Calculations on Mg2HgS3 (magnesium mercury sulfide) in Cmc21 with a calculation of effective masses (r²SCAN on HSE06's structure, without spin-orbit coupling) yield a distance from the electrons' edge to the other spin's of 0.00 eV, an electrons' distance to the next band at their edge of 1.09 eV, a holes' least distance to the next band, among the states near their edge of 0.00 eV, a hole mass in the lightest direction of 1.66 mₑ, a hole mass in the heaviest direction of 2.31 mₑ and a distance from the holes' edge to the other spin's of 0.00 eV.
With DFT-r2SCAN, we obtain for TiFeIrAl intermetallic in F-43m (at 300 K) a frequency below which heat is carried (50%) of 88 cm-1 and a frequency below which heat is carried (90%) of 257 cm-1.